DFT results

With r²SCAN+rVV10, we obtain for Ba₂PaP₃ (space group C2/m, #12) a net magnetic moment of 0.00 μB/formula unit. Calculations on KCuPdSe₅ (space group P2₁/m, #11) with r²SCAN yield a net moment per formula unit of 0.00 μB. Calculations on TaCo₂Al (space group P4/mmm, #123) with LDA yield a total magnetic moment per formula unit of 0.00 μB. With WC, we obtain for LuScTi₄Co₆ (space group I4/mmm, #139) (remark: another spin order may be lower) a net moment per formula unit of 3.38 μB. Calculations on CoFe₂In₃GaO₁₀ (space group R3m, #160) with r²SCAN+U yield a net magnetisation per formula unit of 0.00 Bohr magnetons. With mBJ, we obtain for CdMnS₂ (space group Cm, #8) (remark: another spin order may be lower) a magnetic moment of 5.0 μB per formula unit. With r²SCAN+rVV10, we obtain for VClBr₃ (space group Pmn2₁, #31) (remark: another spin order may be lower) a total magnetic moment per formula unit of 1.0 μB. With PBEsol, we obtain for Ca₂Pd₄GaGe (space group Pmn2₁, #31) a total spin moment of 0.00 μB per formula unit. Calculations on NiCu₂AgAl (space group Pm, #6) with r²SCAN yield a M_tot of 0.40 μB per formula unit. With MS0, we obtain for ScTi4Ga5 (space group P4/mmm) a M_tot of 0.48 μB per formula unit. Calculations on Y₈CN₃ (space group R3̄m, #166) with r²SCAN+rVV10 yield a magnetic moment per formula unit of 0.00 μB. With r²SCAN, we obtain for MnAl7Nb7WO32 (space group Pm) a total spin moment of 0.00 μB per formula unit. Calculations on Gd₆NiSi₂S₁₄ (space group P3, #143) with r²SCAN yield a magnetic moment of 0.00 μB per formula unit. Calculations on TcMn₆Ir₆ (space group P4/mmm, #123) with r²SCAN yield a magnetic moment of 0.00 μB per formula unit. With r²SCAN, we obtain for Ba₇CaIr₂O₁₂ (space group R32, #155) a net magnetic moment of 2.00 μB/formula unit. Calculations on CsRb2IrO4 (space group I-4m2) with HSE06 (remark: another spin order may be lower) yield a total spin moment of 2.0 μB/formula unit. With r²SCAN, we obtain for HfNb₅C₆ (space group C2/m, #12) a magnetic moment of 0.00 μB per formula unit. Calculations on NiBi2O6 (space group P42/mnm) with SOGGA (remark: doubtful; other calculations of this phase find no net moment) yield a M_tot of 1.24 μB per formula unit. Calculations on Sn₃Ge₂Br₈ (space group P3m1, #156) with r²SCAN+rVV10 yield a M_tot of 0.00 μB per formula unit. With r²SCAN+U, we obtain for Ba2InMoO6 (space group R-3m) a magnetic moment of 1.0 μB/formula unit. With vdW-DF-C09, we obtain for rhombohedral chromium(III) chloride (space group R3̄, #148) a magnetic moment per formula unit of 3.0 μB. With r²SCAN, we obtain for Re₇Ni₉ (space group I4/mmm, #139) (remark: the magnetic order is undecided) a magnetic moment per formula unit of 2.55 μB. With HSE06, we obtain for V5Ge3 (space group I4/mcm) (remark: in its own antiferromagnetic order) a total magnetic moment of 0.00 μB/formula unit. With PBEsol, we obtain for Zr₃V₄Ge₄ (space group I4/mmm, #139) a total spin moment of 0.00 μB/formula unit. With r²SCAN+U, we obtain for cubic Sr₂NiIrO₆ a total magnetic moment per formula unit of 0.00 μB. With r²SCAN+U, we obtain for Ni₃Fe₂O₆ (space group C2/m, #12) a total magnetic moment of 0.00 μB per formula unit. With r²SCAN, we obtain for Hf₃VC₂As₂ (space group P3m1, #156) a net magnetic moment of 0.00 μB per formula unit. Calculations on Ag₃PbSe₄ (space group I4̄2m, #121) with r²SCAN+rVV10 yield a net moment per formula unit of 0.00 μB. Calculations on hexagonal yttrium orthoaluminate with r²SCAN yield a magnetic moment per formula unit of 0.00 μB. With r²SCAN, we obtain for YNi₃ZnAl (space group P2/m, #10) a total magnetic moment of 0.00 μB per formula unit. Calculations on Fe₇Al₃ (space group C2/m, #12) with r²SCAN yield a total spin moment of 17.13 μB per formula unit. Calculations on Cs₂CuF₆ (space group I4/mmm, #139) with r²SCAN yield a total spin moment of 1.00 μB/formula unit.